Calculated properties

Crystal; Symmetry; System; Theory; Result
ordered In0.2Ga0.8P0.2Sb0.8; #82; in the InAl4PSb4 lattice; r2SCAN; calculated lowest direct band-gap energy E_dir 0.425 eV
In2Ga4AsP3Sb2; C2; -; HSE06; "calculated lowest direct band-gap energy E_dir 0.712 eV; harmonic average of the effective mass of holes over crystal directions 0.134 m_0"
GeSi2N4; Fd-3m; at 2.5 GPa; DD-r²SCANH; calculated lowest direct band-gap energy E_dir 5.292 eV
SrLaAgSe3; C2/m; +0.75% biaxial strain in the (010) plane; HSE06; "calculated lowest direct band-gap energy E_dir 1.760 eV; elastic strain energy 0.954 meV per atom; average in-plane normal stress (+ tensile, − compressive) 0.624 GPa"